Computed values

We ran HSE06 on a Si-on-As substitution in AsNbO$_4$ (space group P$\bar{1}$, #2) (on 1 of 6 sublattice sites) and found that its theoretical width of the largest electronic gap close to E$_F$ is 2.332 eV, its theoretical HOMO-LUMO gap is 2.332 eV, its M$_{tot}$ per cell is 1 μB and its maximum atom-resolved spin moment is 0.127 μB.
When an O-on-Cl substitution in K$_4$HClBr$_2$ (space group P2/m, #10) (on 1 of 4 sublattice sites) is calculated with r²SCAN, the theoretical width of the largest electronic gap close to E$_F$ is 3.291 eV and the theoretical HOMO-LUMO gap is 1.032 eV.